Simulation summary

| Compound | Symmetry | System | Method | Remark | Result |
|---|---|---|---|---|---|
| tetragonal platinum nickel antimonide PtNi12Sb3 | P4/mmm | - | DFT (PBEsol) | - | formation enthalpy -0.14 eV per atom |
| triclinic C15H8Cl4N2O | P-1 | - | r2SCAN+rVV10 shifted to the HSE06 gap | - | static refractive index n(0) 1.90; high-frequency dielectric constant ε_∞ 3.63; optical constant n at 589 nm 1.99; long-wavelength birefringence 0.331; refractive-index anisotropy at 589 nm 0.442; Abbe value 12 |
| BaPt2P3 | P21/c | interstitial H | DD-RSH-CAM | - | (1+/0) level relative to the valence band maximum 0.48 eV; (1+/0) level's depth below the conduction band minimum 0.01 eV |
| MoxW1−xSe2 (x = 0.629) | R3m | disordered solid solution | r2SCAN+rVV10 | - | average first-neighbour Mo–Se interatomic distance 2.53 Å; average first-neighbour W–Se interatomic distance 2.53 Å |
| trippkeite (copper(II) metaarsenite) | - | - | optB88-vdW | - | isotropic shear modulus 12.9 GPa; orientation-averaged Young's modulus 34.3 GPa; isotropic Poisson's ratio 0.335; C11 35.3 GPa; C12 29.9 GPa; C13 18.6 GPa |
| ordered Hf0.5Zr0.5O2 | Pc | Sr substituting for Hf, long-range-ordered alloy | PBE0 | - | (0/2-) level relative to the valence band maximum 1.57 eV |
| Cs2K3H5 | C2/m | - | r2SCAN+rVV10 | - | electron effective mass for density of states calculations 0.86 mₑ; conduction band effective density of states N_c at 300 K 2e+19 cm^-3; CB1–CB2 separation 0.65 eV; effective mass (holes) 1.8 mₑ; valence-band density-of-states effective mass 2.2 mₑ; hole effective density of states (Nv) at 300 K 8.2e+19 cm^-3 |
| orthorhombic titanium palladium phosphide TiPdP | Pnma | - | r2SCAN meta-GGA | - | site-averaged Ti spin moment (incl. induced contributions) 0.81 μ_B |
| rhombohedral GaSiSe | R-3m | (0001) surface plane | r2SCAN+D4 | - | γ_surf 0.12 J m⁻² |
| K2NiF4-type dicalcium silicate | I4/mmm | missing O atom, 4c (0, 0.5, 0) | DD-RSH-CAM | further charges may be stable | (2+/1+) level relative to the valence band maximum 4.57 eV; (2+/1+) level's depth below the conduction band minimum 3.35 eV; (1+/0) level relative to the valence band maximum 4.90 eV; (1+/0) level's depth below the conduction band minimum 3.03 eV |
| orthorhombic barium aluminum tin germanide Ba3Al2SnGe | Imm2 | - | r2SCAN meta-GGA | - | average volume per atom 34.1 Å^3/atom |
| CaRu2S4O2 | C2 | - | SCAN+rVV10 | - | formation enthalpy -0.94 eV per atom |
| monoclinic rubidium sodium yttrium bromide Rb2NaYBr6 | P21/c | - | r2SCAN+rVV10 | - | rubidium electric field gradient (V_zz) -1.19 ×10²¹ V/m²; quadrupole asymmetry parameter for rubidium 0.87; Rb quadrupolar coupling constant C_Q (absolute value) 3.83 MHz; highest pure quadrupole resonance frequency of rubidium 2.14 MHz; sodium electric field gradient (V_zz) 0.107 ×10²¹ V/m²; quadrupole asymmetry parameter for sodium 0.93 |
| monoclinic scandium yttrium aluminum nitride ScYAl2N4 | P2/m | - | optB88-vdW | - | computed VBM–CBM gap 0.65 eV |
| rhombohedral calcium hafnium antimonide CaHfSb2 | R-3m | - | r2SCAN+rVV10 | - | calcium electric field gradient (V_zz) 0.24 ×10²¹ V/m²; quadrupole asymmetry parameter for calcium 0.00; Ca quadrupolar coupling constant C_Q (absolute value) 0.233 MHz; highest pure quadrupole resonance frequency of calcium 0.050 MHz; hafnium electric field gradient (V_zz) -6.37 ×10²¹ V/m²; quadrupole asymmetry parameter for hafnium 0.00 |
| tetragonal Ba2SeH2 | I4/mmm | (100) biaxial strain, ε = +1% | HISS | without LO-TO splitting | top zone-centre optical mode 869 cm-1 |
| a-(ZnO)0.773(In2O3)0.147(Ga2O3)0.08 | - | - | r2SCAN+rVV10 | a learned potential made the glass | density d 5.87 g/cm^3 |
| NaAg2US4 | I-4m2 | - | r2SCAN meta-GGA | - | centre of gravity of the occupied S 3p states with respect to the Fermi energy -3.26 eV |
| monoclinic InSb2S4F | C2/m | - | r2SCAN+rVV10 shifted to the HSE06 gap | - | computed absorption onset energy minus bandgap 0.09 eV; E_onset (direct absorption, α = 10/μm) 2.54 eV; α at 589 nm (direct transitions only) 1.3 per μm; ideal solar conversion efficiency of a 0.5 micron thick PV cell without phonon-assisted absorption 20.1 % |
| tetragonal intermetallic ScMg3 | P4/mmm | - | r2SCAN meta-GGA | - | net spin moment 0.16 Bohr magnetons per atom |
| orthorhombic RbAsH2 | Pmmn | - | r2SCAN meta-GGA | - | conduction-band effective mass 0.37 mₑ |
| BaSrZrNbO6 | P4mm | - | r2SCAN meta-GGA | - | average volume per atom 14.0 Å^3/atom |
| junction between In0.375Al0.4375Ga0.1875P and GaAs grown on GaAs(001) | - | - | HSE06 + spin-orbit coupling | - | valence band offset ΔE_v (positive if lower in the second layer) -0.686 eV; computed bandgap of the first layer 2.107 eV; computed bandgap of the second layer 1.304 eV |
| orthorhombic Y2Te3 (yttrium(III) telluride) | Fddd | 600 K | r2SCAN+rVV10 | - | lattice thermal conductivity along the a axis within a single 100 nm grain 0.97 W/m-K; intragrain lattice thermal conductivity along b for a grain size of 100 nm 1.1 W/m-K; κ_L along c in a single 100 nm grain 1.0 W/m-K |
| PbCo3(CO3)4 | R32 | - | r2SCAN+U shifted to the HSE06 gap | - | refractive index for 589 nm light polarised normal to the c axis 1.94; refractive index n_c at 589 nm 1.72 |
| NaLiU2S5 | I4/m | - | r2SCAN meta-GGA | - | valence-band separation E_v1 − E_v2 within the VBM spin channel 0.09 eV |
| B3 beryllium telluride | - | (100) surface plane, terminated by a half layer of Be, with Te beneath | r2SCAN meta-GGA | - | outward displacement of the outermost Be atoms relative to the slab centre -1.27 Å |
| tetragonal intermetallic Ba4Mg3Cu | P4/mmm | - | r2SCAN+SOC | - | average volume per atom 38.7 Å^3/atom |
| NiPdGaAl | F-43m | - | SevenNet-l3i5 (machine-learned potential) | - | shear modulus (VRH average) 9.85 GPa; E_VRH 28.88 GPa; C11 141.9 GPa; C12 141.0 GPa; C44 30.67 GPa; Poisson's ratio (Voigt–Reuss–Hill average) 0.466 |
| cubic lanthanum copper chromium oxide LaCu3Cr4O12 | Im-3 | - | r2SCAN+U | - | La 5d orbital occupancy per atom 1.2; lanthanum 5d band centre (filled states only, valence band top at zero) -3.86 eV; La 4f orbital occupancy per atom 0.2; lanthanum 4f band centre (filled states only, valence band top at zero) -2.66 eV; Cu 3d orbital occupancy per atom 9.1; copper 3d band centre (filled states only, valence band top at zero) -4.12 eV |
| ZnAs | Pbca | interstitial H | r2SCAN with HSE06 band edges | - | (1+/1-) level relative to the valence band maximum 0.59 eV; (1+/1-) level's depth below the conduction band minimum 0.31 eV |
| orthorhombic Cu3TaTe2Se2 | Cmm2 | - | r2SCAN + spin-orbit coupling | - | intrinsic conductivity normalised by the relaxation time τ at 900 K 0.0030 ×10¹⁸ per Ω m s |